{"compound": "lanthanum aluminum niobium oxide (LaAl₂NbO₇)", "space_group": "#63", "method": "DFT-PBE", "unit cell volume [Å³]": 534.8, "number of atoms in the cell": 44, "volume per atom [Å³]": 12.16}
{"compound": "TiZn", "space_group": "P4/nmm", "method": "rMS-RPBEl", "unit cell volume [Å³]": 62.59, "number of formula units Z": 2}
{"compound": "indium antimonide (InSb)", "space_group": "#53", "method": "DFT-r2SCAN", "unit cell volume (Z = 8) [Å³]": 450.6}
{"compound": "Ga₂Y₆SeS₁₁", "space_group": "#8", "method": "DFT-r2SCAN", "unit cell volume [Å³]": 926.7, "number of atoms in the cell": 40}
{"compound": "ZrHfCN", "space_group": "#160", "method": "DFT-PBEsol", "unit cell volume (hexagonal axes, Z = 3) [Å³]": 144.7}
{"compound": "cesium rubidium sodium arsenide (CsRbNaAs)", "space_group": "#186", "method": "PET-OMAD-S (machine-learned potential)", "unit cell volume [Å³]": 296.1, "number of atoms in the cell": 8}
{"compound": "Tl6AlGaPtO8", "space_group": "F-43m", "method": "MACE-MPA-0 (machine-learned potential)", "unit cell volume [Å³]": 1155, "number of atoms in the cell": 68}
{"compound": "Pb₅SSe₂Te₂", "space_group": "#71", "method": "PET-OMat-S (machine-learned potential)", "unit cell volume [Å³]": 631.9, "number of formula units Z": 2}